Calculated properties

[r2SCAN+U+rVV10] Na2CuHgBr6 in P1: computed bandgap energy = 0.98 eV